crystal  symmetry  system  method  remark  result
RbScO2  R-3m  -  r²SCAN  -  1D u_rms(Rb) at 0 K 0.043 angstrom; 1D u_rms(Sc) at 0 K 0.041 angstrom; 1D u_rms(O) at 0 K 0.056 angstrom
C16H15NO2  P-1  -  r2SCAN+rVV10  -  elastic tensor component C45 1.5 GPa; elastic tensor component C46 1.3 GPa; elastic tensor component C56 0.4 GPa
Ca2LaZn6  P6/mmm  -  r²SCAN  -  spectral width of the hyperbolic regime 0.00 eV; ⟨ε2^inter⟩ (800–2500 nm) 42
Cs5FeO4  P2_1/c  -  HSE  -  computed direct band gap 3.00 eV
SrIn2  Imma  -  r²SCAN  -  Re εr at 633 nm wavelength 5.0; imaginary permittivity ε″ at 633 nm 32
Mg3PdAu4  P4/mmm  -  r²SCAN  -  V/N 17.0 Å3/atom
ordered Hg0.5Zn0.5S  P-4m2  Er(Hg)  HSE  4f levels left out  (+1/0) charge transition level above the VBM 1.54 eV; (+1/0) charge transition level below the CBM 0.00 eV
Sc2MoRu3  Cmmm  -  r²SCAN  -  Mo quadrupolar coupling magnitude 0.794 MHz; Mo NQR frequency ν_NQR (highest line) 0.236 MHz